Formula & Symmetry & Functional & Result \\
\hline
bismuth rhenium oxide (BiRe$_{2}$O$_{6}$) & C2/c & r²SCAN & convex hull distance ΔE$_{hull}$ 0.0 meV/atom; cohesion energy 5.44 eV atom⁻¹; density of states at the Fermi level 0.25 per eV per atom; γ$_{bare}$ 5.31 mJ/(mol K²); mass per unit volume 10.26 g/cc; formation energy with SOC -1.552 eV atom⁻¹ \\
strontium gold arsenide (Sr$_{3}$Au$_{4}$As$_{2}$) & C2/m & r2SCAN+rVV10 & convex hull distance ΔE$_{hull}$ 25 meV/atom; cohesion energy 3.95 eV atom⁻¹; density of states at the Fermi level 0.19 per eV per atom; γ$_{bare}$ 3.96 mJ/(mol K²); mass per unit volume 9.04 g/cc; formation energy with SOC -0.929 eV atom⁻¹ \\
V-Mn-Ir compound V$_{3}$MnIr$_{4}$ & Cmmm & r²SCAN & convex hull distance ΔE$_{hull}$ 29 meV/atom; cohesion energy 6.26 eV atom⁻¹; density of states at the Fermi level 0.64 per eV per atom; γ$_{bare}$ 12.00 mJ/(mol K²); mass per unit volume 14.76 g/cc; formation energy with SOC -0.542 eV atom⁻¹ \\
Zr5Ge4 & P63/mcm & r²SCAN & convex hull distance ΔE$_{hull}$ 36 meV/atom; cohesion energy 5.77 eV atom⁻¹; density of states at the Fermi level 0.42 per eV per atom; γ$_{bare}$ 9.00 mJ/(mol K²); mass per unit volume 7.22 g/cc \\
lanthanum cobalt zinc telluride (La$_{2}$CoZnTe) & P4/mmm & r2SCAN+rVV10 & convex hull distance ΔE$_{hull}$ 119 meV/atom; cohesion energy 4.28 eV atom⁻¹; density of states at the Fermi level 0.44 per eV per atom; γ$_{bare}$ 5.15 mJ/(mol K²); mass per unit volume 7.03 g/cc; formation energy with SOC -0.745 eV atom⁻¹ \\
Mg-Zn-Ga compound MgZnGa & Amm2 & r²SCAN & convex hull distance ΔE$_{hull}$ 45 meV/atom; cohesion energy 2.12 eV atom⁻¹; density of states at the Fermi level 0.31 per eV per atom; γ$_{bare}$ 2.22 mJ/(mol K²); mass per unit volume 5.06 g/cc \\
Ta-Mo-Fe compound TaMoFe & P4/nmm & r²SCAN & convex hull distance ΔE$_{hull}$ 56 meV/atom; cohesion energy 6.17 eV atom⁻¹; density of states at the Fermi level 0.53 per eV per atom; γ$_{bare}$ 3.72 mJ/(mol K²); mass per unit volume 12.25 g/cc; formation energy with SOC -0.088 eV atom⁻¹ \\
Ba-Ga-Al compound Ba$_{2}$GaAl$_{3}$ & Pmm2 & r²SCAN & convex hull distance ΔE$_{hull}$ 25 meV/atom; cohesion energy 3.30 eV atom⁻¹; density of states at the Fermi level 0.43 per eV per atom; γ$_{bare}$ 6.00 mJ/(mol K²); mass per unit volume 3.84 g/cc \\
Zr-Ti-Ni compound ZrTi$_{5}$Ni$_{6}$ & Cmmm & r²SCAN & convex hull distance ΔE$_{hull}$ 61 meV/atom; cohesion energy 5.10 eV atom⁻¹; density of states at the Fermi level 0.72 per eV per atom; γ$_{bare}$ 20.3 mJ/(mol K²); mass per unit volume 6.78 g/cc \\
calcium palladium arsenide (Ca$_{2}$PdAs) & P2$_{1}$/m & r²SCAN & convex hull distance ΔE$_{hull}$ 136 meV/atom; cohesion energy 3.78 eV atom⁻¹; density of states at the Fermi level 0.58 per eV per atom; γ$_{bare}$ 5.48 mJ/(mol K²); mass per unit volume 4.53 g/cc \\
Np-Rh-In compound Np$_{2}$Rh$_{2}$In & P4/mbm & r²SCAN & convex hull distance ΔE$_{hull}$ 0.0 meV/atom; cohesion energy 5.09 eV atom⁻¹; density of states at the Fermi level 0.76 per eV per atom; γ$_{bare}$ 9.00 mJ/(mol K²); mass per unit volume 12.32 g/cc; formation energy with SOC -0.667 eV atom⁻¹ \\
magnesium rhodium zinc germanide (MgRh$_{4}$Zn$_{2}$Ge) & P4/mmm & r²SCAN & convex hull distance ΔE$_{hull}$ 1 meV/atom; cohesion energy 4.37 eV atom⁻¹; density of states at the Fermi level 0.28 per eV per atom; γ$_{bare}$ 5.28 mJ/(mol K²); mass per unit volume 9.75 g/cc \\